Computed values

formula  space group  method  result
La3Mg9Ag2  Immm  DFT-r2SCAN  unit cell volume (28 atoms) 717.4 Å³; volume per atom 25.62 Å³
rhombohedral Co1 La1  #166  optB88-vdW  unit cell volume (hexagonal axes, 12 atoms) 294.1 Å³
hexagonal Ge1 Pd12 Si3 Zr2  #174  PET-OMAD-S (machine-learned potential)  volume of the conventional unit cell (18 atoms) 265.4 Å³
trigonal Cl6 Co1 Cs1 Mn1  #149  MACE-MPA-0 (machine-learned potential)  unit-cell volume 281.6 Å³; number of formula units Z 1
hexagonal B1 Fe1 N2  #187  rev-vdW-DF2  unit cell volume 42.71 Å³; number of atoms in the cell 4
Ba2MnCrO6  R-3m  DFT-r2SCAN  conventional cell volume (hexagonal axes) 759.6 Å³; number of formula units Z 6
tetragonal As2 Na2 O1 Ti2  #139  BEEF-vdW  unit cell volume (14 atoms) 257.3 Å³; volume per atom 18.38 Å³
tetragonal Au4 Ti1 Y1  #123  DFT-r2SCAN  volume of the unit cell (Z = 1) 112.9 Å³; volume per atom 18.82 Å³